Simulation summary

## orthorhombic Ni3Rh5Pt (Cmmm, no. 65)
r2SCAN meta-GGA results
cell volume (36 atoms): 466.9 Å³